Computed values

Q: What does r2SCAN+rVV10 give for LiZnSnSbO6 (space group Pnn2, No. 34)?
A: The density-of-states mass of the electrons is 0.32 mₑ, the density-of-states mass of the holes is 14.74 mₑ, the electrons' least distance to the next band, among the states near their edge is 2.30 eV, the electron mass in the lightest direction is 0.29 mₑ, the electron mass in the heaviest direction is 0.38 mₑ and the distance from the electrons' edge to the other spin's is 0.00 eV.